DFT results

| Crystal | Symmetry | Theory | Calculated excess of the least direct gap over the band gap in mBJ [eV] |
|---|---|---|---|
| LiClF<sub>2</sub> | C2, No. 5 | mBJ | 0.05 |
| RuOsTe4 | P2/m | mBJ | 0.43 |